1. vertical HfSe2/SiH heterostructure of monolayers: r²SCAN+rVV10 with HSE06 band edges (remark: this method failed a lab check: barrier for holes) hole barrier from the lower sheet into the upper 0.348 eV